crystal, symmetry, case, experiment, functional, remark, result
AlMn₄W, "F-43m, #216", -, -, PBEsol+DMFT, -, electronic specific-heat coefficient γ 32.958 mJ/(mol K²)
AgPdY₂, "P4/mmm, #123", -1% (110) biaxial strain, -, PBEsol+DMFT, -, electronic specific-heat coefficient γ 7.736 mJ/(mol K²)
CuPt2RhO6, Cmmm, -, -, r2SCAN meta-GGA, -, "C_V,m at 50 K 28 J/(mol K); C_V,m at 100 K 76 J/(mol K); C_V,m at 200 K 145 J/(mol K); C_V,m at 298 K 185 J/(mol K); C_V,m at 600 K 229 J/(mol K); C_V,m at 1000 K 242 J/(mol K)"
Cu₂MgTi, "Fm-3m, #225", -, -, GGA-PBEsol, -, lowest ω_opt(Γ) (< 0 if imaginary) 119.8 cm⁻¹; isotropically averaged linear thermal expansion coefficient (TEC) at 300 K 13.54 ×10⁻⁶ K⁻¹; average Grüneisen parameter at 300 K 1.677; constant-pressure heat capacity (Cp) at 300 K 95.88 J/(mol K); entropy at 298.15 K 126.76 J/(mol K)
Si28.1Zr7.7Ca2.7O35.6N25.8 glass, -, -, -, r²SCAN+rVV10, a learned potential made the glass, phonon contribution to the entropy at 300 K 1.68 k_B per atom; E_ZPE 97.1 meV atom⁻¹
As₂MgSe₄, "R-3m, #166", -, -, r²SCAN+rVV10, -, "C_V,m at 50 K 67.2 J/(mol K); C_V,m at 100 K 126.0 J/(mol K); C_V,m at 200 K 158.9 J/(mol K); C_V,m at 298 K 167.3 J/(mol K); C_V,m at 600 K 172.9 J/(mol K); C_V,m at 1000 K 173.6 J/(mol K)"
CaPPt₃, "P4/nmm, #129", -, -, r2SCAN meta-GGA, -, entropy of lattice vibrations at 50 K 31.0 J/(mol K); entropy of lattice vibrations at 100 K 78.0 J/(mol K); entropy of lattice vibrations at 200 K 146.0 J/(mol K); entropy of lattice vibrations at 298 K 191.0 J/(mol K); entropy of lattice vibrations at 600 K 275.0 J/(mol K); entropy of lattice vibrations at 1000 K 338.0 J/(mol K)
Ni₂SiY₅, "I4/mcm, #140", -, -, r2SCAN meta-GGA, -, E_hull 40 meV atom⁻¹; atomization energy per atom 4.74 eV per atom; density of states at the Fermi level 0.87 per eV per atom; Sommerfeld constant without mass enhancement 16.32 mJ/(mol K²); crystal density 5.31 g cm⁻³
Ir4Ni, I4/m, -, -, PBEsol+DMFT, -, electronic specific-heat coefficient γ 17.995 mJ/(mol K²)
MnCr2AsO8, Cmmm, -, -, r²SCAN+U, -, E_hull 13 meV atom⁻¹; density of states at the Fermi level 0.18 per eV per atom; Sommerfeld constant without mass enhancement 5.2 mJ/(mol K²); crystal density 5.31 g cm⁻³
La5Ti2O12, C2/m, -, -, r2SCAN meta-GGA, -, E_hull 72 meV atom⁻¹; atomization energy per atom 6.84 eV per atom; density of states at the Fermi level 0.42 per eV per atom; Sommerfeld constant without mass enhancement 18.8 mJ/(mol K²); crystal density 5.66 g cm⁻³
AuCoSe2, P63/mmc, -, -, PBEsol+DMFT, -, electronic specific-heat coefficient γ 1.864 mJ/(mol K²)
Sc2Ru3Ni, R-3m, -, -, PBEsol+DMFT, -, electronic specific-heat coefficient γ 9.228 mJ/(mol K²)
Sr2P7Br, P213, -, -, r2SCAN meta-GGA, -, entropy of lattice vibrations at 50 K 53 J/(mol K); entropy of lattice vibrations at 100 K 123 J/(mol K); entropy of lattice vibrations at 200 K 236 J/(mol K); entropy of lattice vibrations at 298 K 318 J/(mol K); entropy of lattice vibrations at 600 K 481 J/(mol K); entropy of lattice vibrations at 1000 K 605 J/(mol K)
B3 MgO, -, -, "MgO (Fm-3m): linear thermal expansion coefficient = 13.5 10⁻⁶/K (approximate), heat capacity = 37.2 J/(mol K) (298 K, microcrystal), standard entropy = 6.4 cal/(mol K) (298 K, low-temperature heat capacity); MgO (phase not stated): Grüneisen parameter = 1.54 (thermodynamic gamma)", PET-OMAD-S (machine-learned potential), -, isotropically averaged linear thermal expansion coefficient (TEC) at 300 K 5.338 ×10⁻⁶ K⁻¹; average Grüneisen parameter at 300 K 0.747; constant-pressure heat capacity (Cp) at 300 K 36.90 J/(mol K); entropy at 298.15 K 30.42 J/(mol K)
Ni₈Sn, "I4/mmm, #139", +1.5% (001) biaxial strain, -, PBEsol+DMFT, -, electronic specific-heat coefficient γ 83.034 mJ/(mol K²)